{"compound": "Li10N3At", "space_group": "P-6m2", "method": "r2SCAN", "Vzz(N) [×10²¹ V/m²]": 0.76, "(Vxx − Vyy)/Vzz at the N site": 0.44, "magnitude of e²qQ/h at the N site [MHz]": 0.375, "frequency of the uppermost N NQR line [MHz]": 0.322, "Vzz(At) [×10²¹ V/m²]": -7.37, "(Vxx − Vyy)/Vzz at the At site": 0.00}
{"compound": "Li4BaAg2", "space_group": "P42/mnm", "method": "r2SCAN", "Vzz(Li) [×10²¹ V/m²]": 0.07, "(Vxx − Vyy)/Vzz at the Li site": 0.21, "magnitude of e²qQ/h at the Li site [MHz]": 0.064, "frequency of the uppermost Li NQR line [MHz]": 0.032, "Vzz(Ba) [×10²¹ V/m²]": -2.59, "(Vxx − Vyy)/Vzz at the Ba site": 0.81}